| crystal | symmetry | functional | result |
|---|---|---|---|
| HfPRh | Pnma | r2SCAN | E_hull 0.0 meV/atom; E_coh per atom 6.38 eV/atom; total density of states (TDOS) at EF 0.06 per eV per atom; unenhanced Sommerfeld coefficient γ 0.45 mJ/(mol K²); theoretical density 11.57 g/cc; formation enthalpy with spin-orbit coupling -1.316 eV/atom |
| CoRu3 | P-6m2 | r2SCAN | E_hull 108 meV/atom; E_coh per atom 5.80 eV/atom; total density of states (TDOS) at EF 0.81 per eV per atom; unenhanced Sommerfeld coefficient γ 7.64 mJ/(mol K²); theoretical density 11.62 g/cc |
| Al6Ga5 | C2/m | r2SCAN | E_hull 135 meV/atom; E_coh per atom 3.11 eV/atom; total density of states (TDOS) at EF 0.37 per eV per atom; unenhanced Sommerfeld coefficient γ 9.5 mJ/(mol K²); theoretical density 4.46 g/cc |
| IrTiV2 | Ama2 | r2SCAN | E_hull 42 meV/atom; E_coh per atom 5.86 eV/atom; total density of states (TDOS) at EF 0.73 per eV per atom; unenhanced Sommerfeld coefficient γ 6.88 mJ/(mol K²); theoretical density 10.06 g/cc; formation enthalpy with spin-orbit coupling -0.581 eV/atom |
| Nb2W | Fmmm | r2SCAN | E_hull 21 meV/atom; E_coh per atom 6.96 eV/atom; total density of states (TDOS) at EF 0.95 per eV per atom; unenhanced Sommerfeld coefficient γ 6.72 mJ/(mol K²); theoretical density 11.91 g/cc; formation enthalpy with spin-orbit coupling -0.011 eV/atom |
| LiCo5F12 | Cmmm | r2SCAN+U | E_hull 12 meV/atom; total density of states (TDOS) at EF 0.39 per eV per atom; unenhanced Sommerfeld coefficient γ 16.4 mJ/(mol K²); theoretical density 4.34 g/cc |
| CoRuTe4 | P2_1/c | r2SCAN | E_hull 37 meV/atom; E_coh per atom 3.60 eV/atom; total density of states (TDOS) at EF 0.32 per eV per atom; unenhanced Sommerfeld coefficient γ 4.62 mJ/(mol K²); theoretical density 8.40 g/cc; formation enthalpy with spin-orbit coupling -0.236 eV/atom |
| Sr7Ca2 | P-62m | r2SCAN | E_hull 24 meV/atom; E_coh per atom 1.84 eV/atom; total density of states (TDOS) at EF 1.02 per eV per atom; unenhanced Sommerfeld coefficient γ 21.60 mJ/(mol K²); theoretical density 2.37 g/cc |
| Co4Ir | I4/m | r2SCAN | E_hull 23 meV/atom; E_coh per atom 5.18 eV/atom; total density of states (TDOS) at EF 0.72 per eV per atom; unenhanced Sommerfeld coefficient γ 8.45 mJ/(mol K²); theoretical density 12.06 g/cc; formation enthalpy with spin-orbit coupling 0.022 eV/atom |
| AsBr12La7 | R-3 | r2SCAN+rVV10 | E_hull 38 meV/atom; E_coh per atom 4.56 eV/atom; total density of states (TDOS) at EF 0.26 per eV per atom; unenhanced Sommerfeld coefficient γ 12.2 mJ/(mol K²); theoretical density 4.81 g/cc |
| BIn2Pd6 | P4/mmm | r2SCAN | E_hull 61 meV/atom; E_coh per atom 4.42 eV/atom; total density of states (TDOS) at EF 0.38 per eV per atom; unenhanced Sommerfeld coefficient γ 8.01 mJ/(mol K²); theoretical density 10.61 g/cc |
| AuCuNa2Te2 | P-6m2 | r2SCAN+rVV10 | E_hull 51 meV/atom; E_coh per atom 3.08 eV/atom; total density of states (TDOS) at EF 0.01 per eV per atom; unenhanced Sommerfeld coefficient γ 0.12 mJ/(mol K²); theoretical density 6.30 g/cc; formation enthalpy with spin-orbit coupling -0.539 eV/atom |
| Ba2Sc2Bi2P | I4/mmm | r2SCAN+rVV10 | E_hull 29 meV/atom; E_coh per atom 4.29 eV/atom; total density of states (TDOS) at EF 0.84 per eV per atom; unenhanced Sommerfeld coefficient γ 13.79 mJ/(mol K²); theoretical density 6.04 g/cc; formation enthalpy with spin-orbit coupling -1.202 eV/atom |
| Al2C2Th3 | I4/mmm | r2SCAN | E_hull 5 meV/atom; E_coh per atom 6.20 eV/atom; total density of states (TDOS) at EF 0.30 per eV per atom; unenhanced Sommerfeld coefficient γ 4.97 mJ/(mol K²); theoretical density 8.71 g/cc; formation enthalpy with spin-orbit coupling -0.462 eV/atom |
| Ca3La2Pt4 | P2_1/c | r2SCAN | E_hull 0.0 meV/atom; E_coh per atom 5.17 eV/atom; total density of states (TDOS) at EF 0.35 per eV per atom; unenhanced Sommerfeld coefficient γ 7.38 mJ/(mol K²); theoretical density 8.85 g/cc; formation enthalpy with spin-orbit coupling -1.031 eV/atom |
| PPd5Zn | P4/mmm | r2SCAN | E_hull 0.0 meV/atom; E_coh per atom 4.13 eV/atom; total density of states (TDOS) at EF 0.30 per eV per atom; unenhanced Sommerfeld coefficient γ 4.90 mJ/(mol K²); theoretical density 10.13 g/cc |
| PtTa2V | Ama2 | r2SCAN | E_hull 10 meV/atom; E_coh per atom 7.03 eV/atom; total density of states (TDOS) at EF 0.82 per eV per atom; unenhanced Sommerfeld coefficient γ 7.72 mJ/(mol K²); theoretical density 15.58 g/cc; formation enthalpy with spin-orbit coupling -0.476 eV/atom |
| PtRh3V4 | Pmma | r2SCAN | E_hull 38 meV/atom; E_coh per atom 5.55 eV/atom; total density of states (TDOS) at EF 0.92 per eV per atom; unenhanced Sommerfeld coefficient γ 17.28 mJ/(mol K²); theoretical density 10.68 g/cc; formation enthalpy with spin-orbit coupling -0.463 eV/atom |
| La2NiRu | P21/m | r2SCAN | E_hull 44 meV/atom; E_coh per atom 4.95 eV/atom; total density of states (TDOS) at EF 0.38 per eV per atom; unenhanced Sommerfeld coefficient γ 3.64 mJ/(mol K²); theoretical density 7.85 g/cc |
| Ba5In5Sn | P-6m2 | r2SCAN | E_hull 38 meV/atom; E_coh per atom 2.95 eV/atom; total density of states (TDOS) at EF 0.33 per eV per atom; unenhanced Sommerfeld coefficient γ 8.7 mJ/(mol K²); theoretical density 5.72 g/cc; formation enthalpy with spin-orbit coupling -0.639 eV/atom |
| AuHf6Sn | Pm-3 | r2SCAN | E_hull 33 meV/atom; E_coh per atom 5.89 eV/atom; total density of states (TDOS) at EF 0.51 per eV per atom; unenhanced Sommerfeld coefficient γ 9.60 mJ/(mol K²); theoretical density 13.85 g/cc; formation enthalpy with spin-orbit coupling -0.298 eV/atom |
| La3NiSn2 | Pnma | r2SCAN | E_hull 24 meV/atom; E_coh per atom 4.59 eV/atom; total density of states (TDOS) at EF 0.37 per eV per atom; unenhanced Sommerfeld coefficient γ 5.22 mJ/(mol K²); theoretical density 6.59 g/cc; formation enthalpy with spin-orbit coupling -0.762 eV/atom |
| HfIrK2O6 | Fm-3m | r2SCAN | E_hull 0.0 meV/atom; E_coh per atom 5.30 eV/atom; total density of states (TDOS) at EF 0.11 per eV per atom; unenhanced Sommerfeld coefficient γ 2.5 mJ/(mol K²); theoretical density 7.10 g/cc; formation enthalpy with spin-orbit coupling -2.084 eV/atom |
| Ca3Cu2Al4 | C2/m | r2SCAN | E_hull 78 meV/atom; E_coh per atom 3.40 eV/atom; total density of states (TDOS) at EF 0.46 per eV per atom; unenhanced Sommerfeld coefficient γ 9.81 mJ/(mol K²); theoretical density 3.00 g/cc |